Calculated properties

r2SCAN gives RuRh (P-6m2) a modulus of rigidity (G) of 148 GPa and a Young modulus of 384 GPa.
r2SCAN with HSE06 band edges gives As vacancy in CdGaAsS (R3m) (in the growth that favours it most) (remark: further charges may be stable) a formation energy at the VBM for charge state +3 of 1.03 eV, a formation energy at the VBM for charge state +2 of 1.75 eV, a formation energy at the VBM for charge state +1 of 1.80 eV, a formation energy at the VBM for charge state 0 of 2.71 eV, a formation energy at the VBM for charge state -1 of 3.89 eV and a formation energy at the VBM for charge state -2 of 5.47 eV.